- Li2RaSi2 [I4/mmm, No. 139]: r2SCAN conventional cell volume 234.5 Å³, number of atoms in the cell 10
- As2O4Zn [P2_1/c, No. 14]: r2SCAN+rVV10 conventional cell volume (Z = 4) 394.8 Å³
- Al2Co2Fe [I4/mmm, No. 139]: r2SCAN conventional cell volume 123.3 Å³, number of atoms in the cell 10
- BrLa5Sb3 [P6_3/mcm, No. 193]: r2SCAN+rVV10 conventional cell volume (18 atoms) 543.6 Å³
- Cs4F12Ga2KLi [R-3m, No. 166]: r2SCAN+rVV10 conventional cell volume (hexagonal axes, 60 atoms) 1025 Å³, volume per atom 17.09 Å³
- Co3Fe2Ni3 [P4mm, No. 99]: PET-OMat-S (machine-learned potential) conventional cell volume 88.02 Å³, number of atoms in the cell 8, volume per atom 11.00 Å³
- CuLa2 [Pnnm, No. 58]: BLYP conventional cell volume (6 atoms) 205.4 Å³
- AlMn2 [Fmmm, No. 69]: PET-OMat-S (machine-learned potential) conventional cell volume (Z = 4) 138.0 Å³
- GdClF2 [Cmcm]: r2SCAN conventional cell volume (16 atoms) 262.4 Å³, volume per atom 16.40 Å³
- ZnGa2GeO6 [R3]: HSE06 conventional cell volume (hexagonal axes) 292.9 Å³, number of atoms in the cell 30
- Al5Co6Nb [Cmmm, No. 65]: r2SCAN conventional cell volume (Z = 2) 288.7 Å³, volume per atom 12.03 Å³
- O2Sc5 [C2/c, No. 15]: r2SCAN conventional cell volume (28 atoms) 467.6 Å³